First-principles data

DFT-PBEsol gives ScPdGa5 in P4/mmm, no. 123 a lowest optical phonon at the zone centre (negative if imaginary) of 89.01 cm⁻¹.
N12 predicts that Ca2ScNbO6 in Fm-3m, no. 225 has a lowest optical phonon at the zone centre (negative if imaginary) of -226.8 cm⁻¹.
DFT-PBEsol predicts that Hf2IrSi2 in P4/mbm, no. 127 has a lowest optical phonon at the zone centre (negative if imaginary) of 88.83 cm⁻¹.
SevenNet-l3i5 (machine-learned potential) gives TiGeO4 in I-4m2, no. 119 (under biaxial strain of -1.2% in the (110) plane) a lowest optical phonon at the zone centre (negative if imaginary) of 161.8 cm⁻¹.
DFT-r2SCAN gives In2Ga2NSb3 in P3m1, no. 156 (in the In2Al2NSb3 lattice) a lowest optical phonon at the zone centre (negative if imaginary) of 29.82 cm⁻¹.
DFT-PBEsol predicts that platinum diantimonide in Fm-3m, no. 225 has a lowest optical phonon at the zone centre (negative if imaginary) of 112.6 cm⁻¹, an electron-phonon coupling constant λ of 0.302 and an electrons' mean free path at 300 K of 13.29 nm.
DFT-r2SCAN predicts that Sc2SbAsO6 in R3m, no. 160 (under biaxial strain of +0.8% in the (10-10) plane) has a lowest optical phonon at the zone centre (negative if imaginary) of 74.94 cm⁻¹.
DFT-r2SCAN predicts that wurtzite carborundum (+2.25% shear, axes [11-20] and [1-100]) has a lowest optical phonon at the zone centre (negative if imaginary) of 269.1 cm⁻¹, a mean electronic relative permittivity of 6.592 and a long-wavelength refractive index (mean over directions) of 2.567. In the lab, unstrained SiC (2H, P63mc) shows an electronic permittivity of 6.51 (in the basal plane) and a refractive index of 2.6686 (at 500 nm).